Computed values

A C dopant on an O site in Ag1 Mo1 O6 P1 (space group P2₁/c, monoclinic) (Wyckoff 4e, fractional coordinates (0.04, 0.16, 0.76), defect formation energy minimized over allowed chemical potentials) was studied in r²SCAN with HSE06 band edges, where its formation energy in the +1 charge state with the Fermi level at the valence band maximum equals 2.72 eV.

As2 Bi4 Se3 (space group P3̄m1, trigonal) was studied in HSE06+D3, where its calculated smallest direct band-gap energy Eg,dir equals 0.38 eV, its calculated band-gap energy (incl. SOC) equals 0.09 eV, its density ρ equals 8.55 g cm⁻³ and its decomposition energy (negative if stable) equals 27 meV atom⁻¹.

Cu substituting for Pt in Pt2Ni3 (space group I4/mmm) (1 in 10) was studied in PBEsol, where its energy of substitution equals -0.1 eV.

Ca1 Cu1 Sn4 (space group Cmcm, orthorhombic) was studied in r2SCAN, where its DOS at the Fermi level equals 0.44 per eV per atom.

Within r2SCAN, K1 Mg3 Sb1 Te2 (space group P6₃mc, hexagonal) is found to have a calculated bandgap of 1.6 eV.

Within r2SCAN, Mg4 Sn3 Sr1 (space group P4/mmm, tetragonal) is found to have an unsigned quadrupole coupling constant (QCC) of Mg of 0.878 MHz and a maximum magnesium nuclear quadrupole resonance (NQR) frequency of 0.263 MHz.

Al2 Co1 (space group Fm3̄m, cubic) was studied in RPA@r²SCAN (remark: doubtful: it includes the strain energy of another functional's geometry), where its formation energy equals -0.2 eV atom⁻¹.

Within r²SCAN with spin–orbit coupling, holes in Bi3 Sb1 Se6 (space group P2₁/m, monoclinic) (remark: The undoped crystal's own electrons and holes change the coefficient by 10 μV/K or more up to 10¹⁸ per cm³ at 600 K and up to 10¹⁹ at 900 K, and the second set's often at heavier doping and lower temperature too. Those values, of which some even have their sign reversed, hang on the gap, and on giving electrons and holes the same relaxation time. r2SCAN usually makes a gap too narrow. HSE06 gives these bands a gap of 0.86 eV) is found to have a 300 K Seebeck coefficient when doped to 1e+18 carriers per cubic centimeter of 582 μV/K, a 300 K Seebeck coefficient when doped to 1e+19 carriers per cubic centimeter of 385 μV/K, a 300 K Seebeck coefficient when doped to 1e+20 carriers per cubic centimeter of 199 μV/K and a 300 K Seebeck coefficient when doped to 1e+21 carriers per cubic centimeter of 44 μV/K.